| compound | symmetry | functional | remark | result |
|---|---|---|---|---|
| Ag2 O7 Ta2 | Fd-3m | DFT-r2SCAN | - | real relative permittivity (n² − k²) at 633 nm 1.2; ε″(633 nm) 1.5 |
| Au1 Ga1 Zn4 | Imma | DFT-r2SCAN | - | average volume per atom 15.4 Å3/atom |
| I4/mcm Zr2Ni(211) on P-3m1 La2O2S(0001) | - | r2SCAN+rVV10 with HSE06 band edges | this method failed a lab check: a barrier's change between two metals on one substrate | Schottky barrier Φn 0.65 eV; Schottky barrier Φp 3.44 eV |
| Nb3 Sb1 Te3 | P6_3/m | r2SCAN+rVV10 | - | shortest Nb–Te distance 2.77 Å; shortest Nb–Sb distance 2.84 Å |